MoCo2Ti in #139 by r2SCAN → atomic volume 12.7 Å3/atom
KMnInI4 in #11 by r²SCAN+U+rVV10 → size of the spin moment per manganese atom with spin-orbit interaction included 4.49 μ_B
C15H10N2S in P-1 by r²SCAN+rVV10 → hole effective mass along a direction 30° from [1−11] 8.6 mₑ, hole effective mass along a direction 17° from [110] 16 mₑ, hole effective mass along a direction 18° from [10−1] 26 mₑ
Sr3PdBi2 in #62 by r²SCAN+rVV10 → ⟨V_Bader⟩(Sr) 22.1 Å3, ⟨V_Bader⟩(Pd) 29.2 Å3, ⟨V_Bader⟩(Bi) 51.2 Å3